| compound | space group | functional | isochoric specific heat at 298 K [J/(g K)] |
|---|---|---|---|
| monoclinic SrMo2O16P4 | P2_1/c | r2SCAN+U | 0.564 |
| thermessaite (K2AlSO4F3) | - | r2SCAN meta-GGA | 0.774 |
| triclinic Ni2CuTeO6 | P1 | r2SCAN+U | 0.469 |
| ScAlN2 | Pmc21 | r2SCAN meta-GGA | 0.676 |
| trigonal Na2PtO6H6 | P-3 | r2SCAN+rVV10 | 0.613 |